compound; symmetry; theory; remark; total magnetic moment [μB per formula unit]
Na5LiAl2F12; #148; r²SCAN; -; 0.00
Tl5VF9; #26; PBE+U; another spin order may be lower; 1.01
Mg3Ga2Se6; #146; r2SCANh; -; 0.00
CaY3ZnInSe8; #31; r2SCAN+rVV10; -; 0.00
Mg4TeSe2S; #115; r2SCAN+rVV10; -; 0.00
RbY2AsTe2; #194; r2SCAN+rVV10; -; 0.00
Fe14Pd44BeB; #6; r²SCAN; -; 61.46
Hf2Ge; P63/mmc; r2SCAN+rVV10; -; 0.00
RbNbOI4; C2; rev-vdW-DF2; -; 0.00
Ni2PtCu; #119; r²SCAN; -; 1.82
TiMn2O6; #162; PBEsol; not the ground state; 6.00
LiNi2B2; #141; r²SCAN; -; 0.00
Ti4TaSi3; #140; PBE; -; 0.00
CsLiBa2Th4N3F13; #65; r2SCAN+rVV10; -; 0.00
CoPt; P4/nmm; PBEsol+SOC; -; 2.02
La3Te; #62; r²SCAN; -; 0.00
ZrRu2Si2; I4/mmm; PBE; -; 0.00
CoWO3(SeO4); #2; r2SCAN+U+rVV10; -; 0.00
Fe2SeTe; #187; LDA; another spin order may be lower; 4.90
ZnPd2SiO5; P2/m; r²SCAN; -; 0.00
Rb3KF6; #12; r²SCAN; -; 0.00
Ti3N2S2; P-3m1; r²SCAN; -; 0.00
Mg3Hf2Pd3; P4mm; r²SCAN; -; 0.00
CaPtBe; #14; r2SCAN+rVV10; -; 0.00
Zr2Ga; #140; PBEsol; -; 0.00
YSc2O4; Cmmm; r2SCAN+rVV10; -; 0.00
Cs2TlSrBr5; #36; r2SCAN+rVV10; -; 0.00
Na2AuAs; #63; r2SCANh; -; 0.00
LaTiClF6; #194; r²SCAN; -; 0.00
YRuSi; P4/nmm; r²SCAN; -; 0.00
SrMnSi; P4/nmm; LDA; other calculations of this phase find no net moment; 2.02
ZrNiRuGa; F-43m; r²SCAN; -; 0.67